{"compound": "In1 N1 Tm3", "space_group": "#221", "method": "r²SCAN", "shear modulus [GPa]": 78, "Young's modulus (Y) [GPa]": 186}
{"compound": "Ga2BiAs", "space_group": "R3m", "method": "r2SCAN+rVV10", "shear modulus [GPa]": 30.9, "Young's modulus (Y) [GPa]": 78.1, "transverse contraction ratio": 0.27, "calculated density [g cm⁻³]": 6.54, "B [GPa]": 55.5, "universal elastic anisotropy (AU)": 0.48}
{"compound": "Cs2HAsO4·2H2O", "space_group": "P21/c", "method": "r²SCAN", "shear modulus [GPa]": 9.1, "Young's modulus (Y) [GPa]": 24.5, "transverse contraction ratio": 0.34, "calculated density [g cm⁻³]": 3.64, "B [GPa]": 24.7, "universal elastic anisotropy (AU)": 1.7}
{"compound": "Au1 Ba1 Ge2 In1", "space_group": "#107", "method": "r²SCAN", "shear modulus [GPa]": 28.6, "Young's modulus (Y) [GPa]": 74.6, "transverse contraction ratio": 0.30, "calculated density [g cm⁻³]": 8.00, "B [GPa]": 62.9, "universal elastic anisotropy (AU)": 0.16}
{"compound": "Y6P3TeSe2", "space_group": "C2/m", "method": "r²SCAN", "shear modulus [GPa]": 53.9, "Young's modulus (Y) [GPa]": 133, "transverse contraction ratio": 0.23, "calculated density [g cm⁻³]": 5.19, "B [GPa]": 81.7, "universal elastic anisotropy (AU)": 0.66}
{"compound": "Ca1 F4 Ge1", "space_group": "#38", "method": "r²SCAN", "shear modulus [GPa]": 28.0, "Young's modulus (Y) [GPa]": 73.6, "transverse contraction ratio": 0.32, "calculated density [g cm⁻³]": 3.71, "B [GPa]": 65.6, "universal elastic anisotropy (AU)": 0.33}
{"compound": "Se1 Te3 Ti2", "space_group": "#164", "method": "r2SCAN+rVV10", "shear modulus [GPa]": 19.7, "Young's modulus (Y) [GPa]": 48.4, "transverse contraction ratio": 0.23, "calculated density [g cm⁻³]": 5.89, "B [GPa]": 25.6, "universal elastic anisotropy (AU)": 1.8}
{"compound": "Ge1 O8 Ti3", "space_group": "#65", "method": "r²SCAN", "shear modulus [GPa]": 125, "Young's modulus (Y) [GPa]": 320}
{"compound": "Al2 Si1 Te1", "space_group": "#115", "method": "r2SCAN+rVV10", "shear modulus [GPa]": 34, "Young's modulus (Y) [GPa]": 85}
{"compound": "Ga1 Ge5 Mn6 Tm1", "space_group": "#35", "method": "r²SCAN", "shear modulus [GPa]": 62, "Young's modulus (Y) [GPa]": 142}
{"compound": "Np1 O4 Rb2", "space_group": "#139", "method": "r2SCAN+rVV10", "shear modulus [GPa]": 26, "Young's modulus (Y) [GPa]": 70}
{"compound": "GaAlSb2", "space_group": "I-42d", "method": "r²SCAN", "shear modulus [GPa]": 34, "Young's modulus (Y) [GPa]": 84}
{"compound": "Mn3Pt", "space_group": "P-4m2", "method": "r²SCAN", "shear modulus [GPa]": 62, "Young's modulus (Y) [GPa]": 159}
{"compound": "Fe3 Si1 Ta2", "space_group": "#194", "method": "r²SCAN", "shear modulus [GPa]": 126, "Young's modulus (Y) [GPa]": 313}
{"compound": "TiPdGe", "space_group": "Pnma", "method": "r²SCAN", "shear modulus [GPa]": 75.5, "Young's modulus (Y) [GPa]": 196, "transverse contraction ratio": 0.30, "calculated density [g cm⁻³]": 8.12, "B [GPa]": 164, "universal elastic anisotropy (AU)": 0.30}
{"compound": "Fe2 Ge1 O4", "space_group": "#227", "method": "r2SCAN+U", "shear modulus [GPa]": 65, "Young's modulus (Y) [GPa]": 174}
{"compound": "Al1 O8 Si1 V4", "space_group": "#216", "method": "r²SCAN", "shear modulus [GPa]": 101, "Young's modulus (Y) [GPa]": 262}
{"compound": "In4 Rh2 Sc5", "space_group": "#55", "method": "r²SCAN", "shear modulus [GPa]": 48.4, "Young's modulus (Y) [GPa]": 123, "transverse contraction ratio": 0.27, "calculated density [g cm⁻³]": 6.56, "B [GPa]": 88.2, "universal elastic anisotropy (AU)": 0.21}
{"compound": "Ce1 O4 V1", "space_group": "#11", "method": "r²SCAN", "shear modulus [GPa]": 33, "Young's modulus (Y) [GPa]": 84}
{"compound": "Zr3Ti3Au2", "space_group": "Pmm2", "method": "r²SCAN", "shear modulus [GPa]": 63.7, "Young's modulus (Y) [GPa]": 164, "transverse contraction ratio": 0.29, "calculated density [g cm⁻³]": 8.95, "B [GPa]": 129, "universal elastic anisotropy (AU)": 0.22}
{"compound": "O3 Sb1 Sc1", "space_group": "#160", "method": "r²SCAN", "shear modulus [GPa]": 36.0, "Young's modulus (Y) [GPa]": 95.0, "transverse contraction ratio": 0.32, "calculated density [g cm⁻³]": 4.82, "B [GPa]": 81.5, "universal elastic anisotropy (AU)": 0.98}
{"compound": "Cu2 Mg1 Si2", "space_group": "#139", "method": "PBEsol", "shear modulus [GPa]": 27, "Young's modulus (Y) [GPa]": 75}
{"compound": "In1 Mo3 Se3", "space_group": "#176", "method": "r2SCAN+rVV10", "shear modulus [GPa]": 24.8, "Young's modulus (Y) [GPa]": 63.0, "transverse contraction ratio": 0.27, "calculated density [g cm⁻³]": 6.92, "B [GPa]": 34.8, "universal elastic anisotropy (AU)": 3.7}
{"compound": "V3Zn2", "space_group": "I4/mmm", "method": "r²SCAN", "shear modulus [GPa]": 45}